r²SCAN+rVV10 gives Pt(001) on corundum-structured Al2O3(01−12) (remark: this method failed a lab check: a work of adhesion's change between two substrates) a work of separation of 1.47 J/m², a work of adhesion (at most twice the metal's surface energy) of 1.47 J/m² and a contact angle of 114 degrees. In the lab, Pt on Al2O3 (α) shows a work of adhesion of 2.16 J/m² ((0001) face, liquid metal, sessile drop).
r²SCAN+rVV10 gives I-42d ZnSnP2(101) on I-42d ZnGeAs2(101), fit 3 a work of separation of 1.86 J/m², a shortest distance across of 2.34 Å and an interface dipole of 0.06 eV.
r²SCAN+rVV10 gives a Pb3O4(100) (Pbam)/BaTiO3(110) (P4mm) junction a work of separation of 1.04 J/m², a shortest distance across of 2.01 Å and an interface dipole of 0.09 eV.
r²SCAN+rVV10 predicts that a WN(0001) (P-6m2)/TiSi(001) (Pnma) junction has a work of separation of 5.20 J/m², a shortest distance across of 2.47 Å and a contact potential of 1.39 eV.
r²SCAN+rVV10 gives P63/mmc CaIn2P2(0001) on P63/mmc SrIn2P2(0001), fit 2 a work of separation of 2.66 J/m², a shortest distance across of 2.78 Å and an interface dipole of 0.0290 eV.
r²SCAN+rVV10 gives Fm-3m VN(100) on R-3m Sb(0001) a work of separation of 0.579 J/m², a shortest distance across of 2.88 Å and a contact potential of -0.637 eV.
r²SCAN+rVV10 predicts that a NaMgF3(010) (Pnma)/Rh2O3(100) (Pbcn) junction, fit 2 has a work of separation of 1.88 J/m², a shortest distance across of 2.07 Å and an interface dipole of -0.0668 eV.
r²SCAN+rVV10 predicts that a RbSmSe2(10-14) (R-3m)/Li3NbO4(110) (I-43m) junction has a work of separation of 0.609 J/m², a shortest distance across of 2.33 Å and an interface dipole of 0.115 eV.
r²SCAN+rVV10 predicts that a Nb2GaC(0001) (P6_3/mmc)/Ca2Pt3O8(0001) (R-3m) junction (remark: this method failed a lab check: work of separation) has a work of separation of 4.35 J/m².
r²SCAN+rVV10 gives I41/amd Zr9S2(101) on P4mm BaTiO3(210) (remark: this method failed a lab check: work of separation) a work of separation of 2.58 J/m².
r²SCAN+rVV10 gives Pbca PdSe2(001) on Fddd SrN6(001) a work of separation of 0.23 J/m², a shortest distance across of 2.97 Å and an interface dipole of -0.15 eV.
r²SCAN+rVV10 gives a RbYS2(0001) (R-3m)/NaHoS2(0001) (R-3m) junction a work of separation of 1.20 J/m², a shortest distance across of 3.04 Å and an interface dipole of -1.85 eV.
r²SCAN+rVV10 gives a Ta5Si3(211) (I4/mcm)/TaP(103) (I4_1md) junction a work of separation of 3.40 J/m², a shortest distance across of 2.29 Å and a contact potential of -0.51 eV.
r²SCAN+rVV10 predicts that a ScB2(10-11) (P6/mmm)/CuBSe2(101) (I-42d) junction (remark: this method failed a lab check: work of separation) has a work of separation of 2.01 J/m².
r²SCAN+rVV10 gives a Sb2Te3(0001) (R-3m)/WS2(0001) (P6_3/mmc) junction a work of separation of 0.277 J/m², a shortest distance across of 3.48 Å and an interface dipole of -0.0750 eV.
r²SCAN+rVV10 gives Cu(001) on 4H-structured SiC(11−20) (remark: this method failed its lab check) a work of separation of 2.79 J/m², a work of adhesion (at most twice the metal's surface energy) of 2.79 J/m² and a contact angle of 68 degrees. Experimentally, Cu on SiC has a work of adhesion of 0.036 J/m² (ceramic, 1408 K, liquid metal, hot-pressed SiC, sessile drop contact angle).
r²SCAN+rVV10 gives I4/mcm CuAl2(101) on Fm-3m Ac(100) a work of separation of 2.25 J/m², a shortest distance across of 2.93 Å and a contact potential of 1.93 eV.
r²SCAN+rVV10 predicts that a Cs2TeBr6(100) (Fm-3m)/InGaP2(001) (P-4m2) [zincblende (100)] junction has a work of separation of 0.255 J/m², a shortest distance across of 2.60 Å and an interface dipole of -1.51 eV.
r²SCAN+rVV10 gives a CuAl(001) (C2/m)/Ga4GeO8(001) (C2/m) junction (remark: this method failed a lab check: work of separation) a work of separation of 1.90 J/m².
r²SCAN+rVV10 gives a KMgF3(100) (Pm-3m)/BaSnO3(100) (Pm-3m) junction a work of separation of 2.03 J/m², a shortest distance across of 1.97 Å and an interface dipole of 0.876 eV.
r²SCAN+rVV10 gives Fm-3m LiI(100) on F-43m AlSb(100), fit 2 a work of separation of 0.502 J/m², a shortest distance across of 2.83 Å and an interface dipole of -1.61 eV.
r²SCAN+rVV10 predicts that a ZrSiS(001) (P4/nmm)/Ge4As2Te7(0001) (R-3m) junction (remark: this method failed a lab check: work of separation) has a work of separation of 0.351 J/m².
r²SCAN+rVV10 gives a Bi(0001) (R-3m)/NiSi2(111) (Fm-3m) junction a work of separation of 0.70 J/m², a shortest distance across of 2.80 Å and a contact potential of -0.77 eV.
r²SCAN+rVV10 gives a Rb2S(111) (Fm-3m)/Bi2Se3(0001) (R-3m) junction a work of separation of 0.237 J/m², a shortest distance across of 3.35 Å and an interface dipole of -1.69 eV.
r²SCAN+rVV10 predicts that Be(0001) on OsB2(110) (ruthenium diboride structure) has a work of separation of 3.70 J/m², a work of adhesion (at most twice the metal's surface energy) of 3.70 J/m², a contact angle of 31 degrees and a spacing of 1.55 Å.
r²SCAN+rVV10 predicts that a Co(0001) (P6_3/mmc)/AlSb(110) (F-43m) junction (remark: this method failed a lab check: work of separation) has a work of separation of 2.04 J/m².
r²SCAN+rVV10 predicts that a Ni3C(10-14) (R-3c)/Li3Sb(110) (Fm-3m) junction (remark: this method failed a lab check: work of separation) has a work of separation of 2.20 J/m².
r²SCAN+rVV10 gives a Pd3B(001) (Pnma)/Cu(110) (Fm-3m) junction a work of separation of 3.08 J/m², a shortest distance across of 2.11 Å and a contact potential of 0.472 eV.
r²SCAN+rVV10 predicts that a GaAs(100) (F-43m)/Hg2GeSe4(001) (I-4) junction has a work of separation of 1.03 J/m², a shortest distance across of 2.51 Å and an interface dipole of 0.63 eV.
r²SCAN+rVV10 gives a Si2CN4(100) (Aea2)/GaAsO4(01-12) (P3_121) junction a work of separation of 2.27 J/m², a shortest distance across of 1.57 Å and an interface dipole of -0.843 eV.
r²SCAN+rVV10 gives a Mo3Ga(100) (Pm-3n)/LaSb(100) (Fm-3m) junction a work of separation of 1.89 J/m², a shortest distance across of 2.55 Å and a contact potential of -0.02 eV.
r²SCAN+rVV10 predicts that a HfTe2(0001) (P-3m1)/NaCl(100) (Fm-3m) junction (remark: this method failed a lab check: work of separation) has a work of separation of 0.207 J/m².